DFT results

With r2SCAN with HSE06 band edges, we obtain for F on O's site in CaWO4 [I41/a] (remark: further charges may be stable) a 0–0 transition energy for hole capture starting from charge state 0 of 4.14 eV, a lattice reorganization energy λ (h⁺ capture, initial q = 0) of 1.01 eV, a mean phonon energy ħω for hole capture at q = 0 of 77 meV, a S (Huang–Rhys, lower bound) for h⁺ capture at q = 0 of 13.2, a classical energy barrier for hole capture by multiphonon emission at charge 0 of 2.42 eV and a luminescence peak if a centre of charge 0 captures a hole radiatively of 3.13 eV.
Calculations on interstitial nitrogen in trigonal Sm2O2(CN2) [No. 164] with r2SCAN with HSE06 band edges (remark: further charges may be stable) yield a 0–0 transition energy for electron capture starting from charge state 0 of 2.81 eV, a lattice relaxation energy for electron capture by the 0 charge state of 1.40 eV, a ⟨ħω⟩ (e⁻ capture, initial q = 0) of 90 meV, a classical barrier for nonradiative electron capture in the 0 charge state of 0.36 eV, a free-to-bound emission peak (radiative electron capture, initial q = 0) of 1.42 eV and a photoluminescence linewidth at room temperature for recombination of a conduction-band electron with the defect in charge state 0 of 0.86 eV.